| crystal | symmetry | case | functional | result |
|---|---|---|---|---|
| Hg3Tl | Pm-3m | - | r²SCAN | interband part of Im ε(ω) at a photon energy of 0.5 eV 34; interband part of Im ε(ω) at a photon energy of 0.75 eV 14; interband part of Im ε(ω) at a photon energy of 1 eV 6.4; interband part of Im ε(ω) at a photon energy of 1.25 eV 7.1; interband part of Im ε(ω) at a photon energy of 1.5 eV 8.8; interband part of Im ε(ω) at a photon energy of 2 eV 9.3 |
| Ru3PtY2Ba6O18 | P3m1 | 99Ru Mössbauer spectrum | r²SCAN | site-averaged isomer shift δIS (rel. to Ru metal) -0.03 mm/s |